| formula | space group | theory | real part of the dielectric function at 633 nm | imaginary part of the dielectric function at 633 nm |
|---|---|---|---|---|
| Ga2CoSc | #63 | r2SCAN | 1.1 | 18 |
| Hf2PdSi2 | P4/mbm | r2SCAN | 3.4 | 19 |
| In2BiTeO8 | #65 | r2SCAN | 4.3 | 0.80 |
| AlTaB4 | #191 | r2SCAN | 8.3 | 23 |